Calculated properties

Crystal; Symmetry; System; Theory; Result; experimental value
monoclinic GeHf₃O₈; P2/m; -; DFT-LDA; volume 11.5 Å³ per atom; -
tetragonal GdO₄V; I4₁/a; temperature: 300 K; DFT (r2SCAN); "κ_lat 6.3 W/(m K); lattice thermal conductivity without isotope scattering 6.3 W/(m K); lattice contribution to the thermal conductivity with 100 nm grains 4.3 W/(m K); lattice component of thermal diffusivity 2.5 mm²/s; C_V 2.54 MJ/(m³ K); heat-capacity-weighted mean anharmonic linewidth relative to frequency (%) 1.7"; GdO4V (zircon, I41/amd): thermal conductivity 9.9 W/(m K) (single crystal, along a, 300 K, undoped)
triclinic ordered KSe₀.₅S₂.₅; P1; -; hybrid DFT (HSE06); "calculated smallest direct band-gap energy E_g,dir 2.33 eV; calculated band gap with SOC 2.12 eV"; -
La3Te2S2; C2/m; -; DFT (PBEsol); near-Fermi-level density of states (DOS, window half-width ≈ 0.2 eV) 0.313 states/eV per atom; -